r2SCAN+rVV10 with HSE06 band edges gives WB₂(0001) deposited on YSF(0001) (remark: this method failed a lab check: a barrier's change between two metals on one substrate) an electron barrier of 0.893 eV and a hole barrier of 2.64 eV.